DFT-r2SCAN predicts that Zn3(AsO4)2·4H2O in P-1 has a unit cell volume of 243.2 Å³, a number of formula units Z of 1 and a volume per atom of 9.730 Å³.

DFT-r2SCAN predicts that Rb₂ZnGe in Cmcm, No. 63 has a unit cell volume of 555.0 Å³ and a number of atoms in the cell of 16.

DFT-PBEsol gives Sc2Mn3Fe in P63/mmc a unit cell volume (Z = 2) of 159.2 Å³.

DFT-r2SCAN predicts that NaBaHgAs in F-43m, No. 216 has a unit cell volume (16 atoms) of 467.0 Å³ and a volume per atom of 29.18 Å³.